Calculated properties

r²SCAN+rVV10 predicts that AcITl (R-3m) has a field gradient Vzz (Tl) of -7.18 ×10²¹ V/m², a field gradient's asymmetry (Tl) of 0.00, a field gradient Vzz (Ac) of 5.19 ×10²¹ V/m², a field gradient's asymmetry (Ac) of 0.00, a field gradient Vzz (I) of -3.87 ×10²¹ V/m² and a field gradient's asymmetry (I) of 0.00.
r²SCAN, Reuss's bound at 300 K gives Y5Ru2O12 (C2/m) a Reuss bulk modulus at 300 K by r2SCAN of 161.2 GPa.
r²SCAN+rVV10 gives Pd(111) bonded to MgWO4(010) a spacing of 2.19 Å.
r²SCAN+rVV10 with HSE06 band edges gives P-6m2 WN(10-12) on Fddd Sc2Te3(001), fit 2 (remark: this method failed a lab check: a barrier's change between two metals on one substrate) an electron barrier of 0.206 eV and a hole barrier of 0.122 eV.